Mn13O16(PO4)2 [F222] / r2SCAN+U / unit cell volume 3342 Å³ / number of formula units Z 8
BaScAuTe3 [P21/m] / HSE / unit cell volume (12 atoms) 373.5 Å³
CsYSe₂ [P3̄m1, No. 164] / MS0 / unit cell volume (4 atoms) 133.4 Å³
SnSiO4 [P63] / MACE-MPA-0+D3(BJ) (machine-learned potential) / unit cell volume 228.5 Å³ / number of atoms in the cell 12 / volume per atom 19.04 Å³
RhPd₅Pt₂ [I4/mmm, No. 139] / GGA-PBE / unit cell volume (Z = 2) 242.9 Å³
SrPd₅ [P6/mmm, No. 191] / GGA-PBEsol / unit cell volume 108.4 Å³ / number of formula units Z 1
Sn₃Ge₅ [P4̄3m, No. 215] / GGA-PBE / unit cell volume (8 atoms) 227.6 Å³ / volume per atom 28.45 Å³
Cu2FeI4 [I-42m] / HISS / unit cell volume (Z = 2) 457.1 Å³
ScPb₂BiO₆ [Fm3̄m, No. 225] / MACE-MPA-0 (machine-learned potential) / unit cell volume 586.4 Å³ / number of atoms in the cell 40
HfZrNb₄N₆ [C2/m, No. 12] / GGA-PBEsol / unit cell volume (24 atoms) 261.5 Å³
ScGe₂SbSe₅ [P3m1, No. 156] / DFT-LDA / unit cell volume 204.9 Å³ / number of formula units Z 1
Ce₄OsGa [C2/c, No. 15] / r2SCAN+rVV10 / unit cell volume (Z = 4) 563.5 Å³